DFT results

Ti6RhZn (space group Pm-3) was studied in PBE, where its unit cell volume equals 128.2 Å³, its number of formula units Z equals 1 and its volume per atom equals 16.02 Å³.
Within r2SCAN, MnRuCoGa (space group R3m, rhombohedral) (remark: doubtful) is found to have a unit cell volume (hexagonal axes, 12 atoms) of 152.3 Å³ and a volume per atom of 12.69 Å³.
Within r2SCAN, W5Mo4 (space group C2/m) is found to have a unit cell volume (18 atoms) of 284.1 Å³ and a volume per atom of 15.78 Å³.
C12H16Br2CuN4O2 (space group P-1) was studied in r²SCAN+rVV10, where its unit cell volume equals 371.9 Å³ and its number of formula units Z equals 1.
Within HSE06, BaSrScNbO<sub>6</sub> (space group P4<sub>2</sub>/m, tetragonal) is found to have a unit cell volume (Z = 2) of 269.6 Å³.
Within r2SCAN, NaTlCdS<sub>2</sub> (space group C2/m, monoclinic) is found to have a unit cell volume of 521.9 Å³, a number of atoms in the cell of 20 and a volume per atom of 26.09 Å³.
Within PBEsol, CaCdGe (space group P-62m, hexagonal) is found to have a unit cell volume of 201.3 Å³ and a number of atoms in the cell of 9.
Within CHGNet 0.3.0 (machine-learned potential), Sn<sub>2</sub>PbTe<sub>3</sub> (space group C2/c, monoclinic) is found to have a unit cell volume (24 atoms) of 809.4 Å³.
Within r2SCAN, Ag2Ga3As4 (space group P-4m2) is found to have a unit cell volume of 198.3 Å³ and a number of formula units Z of 1.
Within PBE, NdB12 (space group Fm-3m) is found to have a unit cell volume (Z = 4) of 434.7 Å³.
Within PBEsol, KLiTlBi (space group R3m, rhombohedral) is found to have a unit cell volume (hexagonal axes, 12 atoms) of 390.0 Å³ and a volume per atom of 32.50 Å³.
SrMg<sub>6</sub>Al<sub>2</sub> (space group P4/mmm, tetragonal) was studied in r2SCAN, where its unit cell volume (Z = 1) equals 218.1 Å³.
Mg<sub>2</sub>PbGeBi<sub>4</sub> (space group I-4, tetragonal) was studied in MACE-MPA-0 (machine-learned potential), where its unit cell volume equals 608.4 Å³ and its number of formula units Z equals 2.
Bi<sub>2</sub>Sb<sub>3</sub>GaTe<sub>9</sub> (space group Cm, monoclinic) was studied in r²SCAN+D4, where its unit cell volume (30 atoms) equals 996.0 Å³.
Within r²SCANh, Zn<sub>2</sub>GaPN<sub>4</sub> (space group Pc, monoclinic) is found to have a unit cell volume (Z = 2) of 169.3 Å³.
Within r2SCAN, Ba2YBiO6 (space group C2/m) is found to have a unit cell volume of 317.6 Å³ and a number of atoms in the cell of 20.